Compound, Space group, Method, Remark, Result
Nb2CoB2, P4/mbm, PBEsol+DMFT at 600 K with a fixed double counting, -, relative DMFT spectral weight of the magnetic ions at the poorer gap edge (taken as 0 for no gap or a gap set by a wide band) 0.00 %; electronic heat capacity coefficient by DMFT 59.65 mJ/(mol K²)
Ni4SrP2, #136, PBEsol+DMFT, -, coefficient of the T-linear term in the electronic heat capacity 20.657 mJ/(mol K²)
Pt3GeBi2, #63, DFT-r2SCAN, -, convex hull distance ΔE_hull 44 meV per atom; cohesive energy of the solid 4.56 eV atom⁻¹; N(E_F) 0.37 per eV per atom; bare linear specific-heat coefficient γ_b 5.22 mJ/(mol K²); density 14.32 g/cm^3; formation energy with SOC -0.213 eV atom⁻¹
L12 Ni3V, -, PBEsol+DMFT, -, coefficient of the T-linear term in the electronic heat capacity 47.48 mJ/(mol K²)
Bi2PtMg6, #189, DFT-r2SCAN, -, convex hull distance ΔE_hull 21 meV per atom; cohesive energy of the solid 2.71 eV atom⁻¹; N(E_F) 0.45 per eV per atom; bare linear specific-heat coefficient γ_b 9.54 mJ/(mol K²); density 6.10 g/cm^3; formation energy with SOC -0.422 eV atom⁻¹
Pt3CdO6, #65, DFT-r2SCAN, -, vibrational entropy S_vib at T = 50 K 13 J/(mol K); vibrational entropy S_vib at T = 100 K 49 J/(mol K); vibrational entropy S_vib at T = 200 K 123 J/(mol K); vibrational entropy S_vib at T = 298 K 188 J/(mol K); vibrational entropy S_vib at T = 600 K 334 J/(mol K); vibrational entropy S_vib at T = 1000 K 455 J/(mol K)
LiSrPdAs2, I-4m2, DFT-r2SCAN, -, convex hull distance ΔE_hull 0.0 meV per atom; cohesive energy of the solid 3.60 eV atom⁻¹; N(E_F) 0.26 per eV per atom; bare linear specific-heat coefficient γ_b 3.10 mJ/(mol K²); density 5.92 g/cm^3
SnAu4Ag, #12, DFT-r2SCAN, -, convex hull distance ΔE_hull 61 meV per atom; cohesive energy of the solid 3.33 eV atom⁻¹; N(E_F) 0.30 per eV per atom; bare linear specific-heat coefficient γ_b 4.32 mJ/(mol K²); density 15.22 g/cm^3; formation energy with SOC -0.014 eV atom⁻¹
Ru3Ge, #225, PBEsol+DMFT, -, coefficient of the T-linear term in the electronic heat capacity 31.268 mJ/(mol K²)
Ti4GeAs7, #6, DFT-r2SCAN, -, convex hull distance ΔE_hull 49 meV per atom; cohesive energy of the solid 4.23 eV atom⁻¹; N(E_F) 0.25 per eV per atom; bare linear specific-heat coefficient γ_b 7.0 mJ/(mol K²); density 6.51 g/cm^3
Pt2GeBi3, #6, r2SCAN+rVV10, -, convex hull distance ΔE_hull 50 meV per atom; cohesive energy of the solid 4.24 eV atom⁻¹; N(E_F) 0.29 per eV per atom; bare linear specific-heat coefficient γ_b 4.02 mJ/(mol K²); density 12.44 g/cm^3; formation energy with SOC -0.199 eV atom⁻¹
AuPb2 with Co on 2 of 8 Au sites, -, DFT-r2SCAN, it fails the test of stability, volume change vs. the unreacted elements -2.36 %; formation enthalpy 0.0273 eV/atom; energy relative to competing phases 0.089 eV/atom
MgNi11, C2/m, DFT-r2SCAN, -, convex hull distance ΔE_hull 43 meV per atom; cohesive energy of the solid 4.41 eV atom⁻¹; N(E_F) 0.96 per eV per atom; bare linear specific-heat coefficient γ_b 27.0 mJ/(mol K²); density 8.53 g/cm^3
Ti2FeB2, P4/mbm, DFT-r2SCAN, -, convex hull distance ΔE_hull 16 meV per atom; cohesive energy of the solid 6.03 eV atom⁻¹; N(E_F) 0.38 per eV per atom; bare linear specific-heat coefficient γ_b 4.45 mJ/(mol K²); density 5.61 g/cm^3
Ni2In3 with Fe on 4 of 8 Ni sites and Ga on 4 of 12 In sites, -, DFT-r2SCAN, it fails the test of stability, volume change vs. the unreacted elements -10.14 %; formation enthalpy -0.0883 eV/atom; energy relative to competing phases 0.1080 eV/atom
Rh6Hf2C, #225, PBEsol+DMFT, -, coefficient of the T-linear term in the electronic heat capacity 17.973 mJ/(mol K²)